Formula; Symmetry; Functional; Remark; Result
La2TlGe2; P4/mbm; PBE; -; "unit-cell volume 273.6 Å³; number of formula units Z 2"
In3AlP2Sb2; C2; r²SCAN; -; cell volume (32 atoms) 919.3 Å³
C16H6N4O4; P21; r²SCAN+D3(BJ); -; "unit cell volume 632.6 Å³; number of formula units Z 2; volume per atom 10.54 Å³"
Ta2Mo3C5; P-6m2; PBEsol; -; "cell volume V 105.8 Å³; number of formula units Z 1"
W4Ti; R-3m; PBEsol; -; "volume of the unit cell (hexagonal axes) 233.3 Å³; number of formula units Z 3; volume per atom 15.56 Å³"
K3AlS3; C2/m; r²SCAN+rVV10; -; cell volume (Z = 4) 780.4 Å³
Mo3Co; Pm-3n; r²SCAN; doubtful; "unit cell volume 115.9 Å³; number of formula units Z 2"
β-K2CO3; C2/c; HSE06; -; volume of the unit cell (24 atoms) 385.2 Å³
Mg2AuIn; Cmmm; vdW-DF3-opt1; -; unit-cell volume (8 atoms) 156.5 Å³
IrGe; Pnma; r²SCAN; -; volume of the unit cell (8 atoms) 125.2 Å³
EuHfS3; Pnma; r²SCAN; -; "unit-cell volume (Z = 4) 451.6 Å³; volume per atom 22.58 Å³"
La7Pt4Sn2; I4cm; r²SCAN; -; "unit-cell volume 1487 Å³; number of atoms in the cell 52"